{"compound": "polydymite (Ni3S4)", "method": "PBE0", "ΔEf [eV/atom]": -0.48, "measured": "formation enthalpy = -301.2 kJ/mol (298 K)"}
{"compound": "HfTiSi2", "space_group": "Pmn21", "method": "r²SCAN", "mean Bader charge on hafnium atoms [e]": 1.37, "mean Bader charge on titanium atoms [e]": 1.25, "mean Bader charge on silicon atoms [e]": -1.31}
{"compound": "B20 CoGe", "space_group": "#198", "method": "r²SCAN", "remark": "the magnetic order is undecided", "maximum local magnetic moment [μ_B]": 0.50, "saturation magnetization [T]": 0.00, "magnitude of the spin polarization at the Fermi level [%]": 0.00, "energetic preference for ferromagnetism over the lowest-lying alternative ordering [meV per magnetic atom]": -3}
{"compound": "I4mm BaSrTi2O6(100) [perovskite (110)] on P31c Si3N4(10-10)", "method": "r2SCAN+rVV10", "W_sep [J/m^2]": 2.81, "d_min (film–substrate) [Å]": 1.62, "interface dipole [eV]": -3.13}
{"compound": "TlNpVCl6", "space_group": "P-31c", "method": "r2SCAN+U", "V–Cl nearest-neighbor distance [Å]": 2.51, "Np–Cl nearest-neighbor distance [Å]": 2.76, "Tl–Cl nearest-neighbor distance [Å]": 3.21}
{"compound": "orthorhombic Y2Cu3", "space_group": "#63", "method": "r²SCAN", "remark": "metallic, and in good metals electrons carry most of the heat", "Pugh's ductility index (B/G)": 4.27, "longitudinal elastic wave velocity (vl) [km s⁻¹]": 4.03, "shear sound velocity [km s⁻¹]": 1.70, "average sound velocity [km s⁻¹]": 1.93, "Debye temperature [K]": 213, "κL,min [W/m·K]": 0.57}
{"compound": "Ga7AlAs8", "space_group": "F-43m", "method": "r²SCAN", "centre of the most intense infrared absorption band [1/cm]": 262, "infrared intensity IIR of the strongest IR-active phonon [km/mol]": 2369, "IR intensity summed over all modes [km/mol]": 3273, "wavenumber of the highest-lying longitudinal polar phonon [1/cm]": 366}
{"compound": "Rb7O2BrCl2", "space_group": "Imm2", "method": "r2SCAN+rVV10", "m*_DOS (electrons) [m_0]": 0.45, "Nc at room temperature [per cm³]": 7.5e+18, "CB1–CB2 separation [eV]": 0.81, "hole effective mass mp* [m_0]": 5.1, "mdh* [m_0]": 5.5, "Nv at room temperature [per cm³]": 3.2e+20}